Sm₂O₃ (space group P-3m1); r²SCAN; S_vib at 50 K: 10.5 J/(mol K); S_vib at 100 K: 34.5 J/(mol K); S_vib at 200 K: 82.0 J/(mol K); S_vib at 298 K: 120.0 J/(mol K); S_vib at 600 K: 198.5 J/(mol K); S_vib at 1000 K: 260.0 J/(mol K) [experiment: Sm2O3 (α): standard entropy = 151.04 J/(mol K) (298 K)]
MnTi₂O₅ (space group Cmcm); r2SCAN+U; S_vib at 50 K: 5.6 J/(mol K); S_vib at 100 K: 29.6 J/(mol K); S_vib at 200 K: 89.6 J/(mol K); S_vib at 298 K: 143.2 J/(mol K); S_vib at 600 K: 262.4 J/(mol K); S_vib at 1000 K: 359.2 J/(mol K)